Computed values

We ran HSE06 on orthorhombic BaCu2O3 in Cmmm and found that its HSE06 integrated intensity of the strongest infrared band is 1117 km/mol per formula unit, its HSE06 total integrated infrared absorption intensity per unit volume is 37.20 km/mol per Å³, its relative contribution of the most intense peak to the total infrared intensity at the HSE06 level is 33 % and its ω_max(Γ) in HSE06 without LO-TO splitting is 590 1/cm.